{"formula": "InAl2Ga2Sb5", "sg": "P1", "xc": "r2SCAN", "volume [Å³ per atom]": 30.3}
{"formula": "NiPdPtIn", "sg": "F-43m", "xc": "r2SCAN", "electrons per atom (filled shells, Ni 3d)": 8.8, "band centre from the Fermi level (filled shells, Ni 3d) [eV]": -1.39, "electrons per atom (filled shells, Pd 4d)": 9.4, "band centre from the Fermi level (filled shells, Pd 4d) [eV]": -3.11, "electrons per atom (filled shells, Pt 5d)": 9.1, "band centre from the Fermi level (filled shells, Pt 5d) [eV]": -3.37}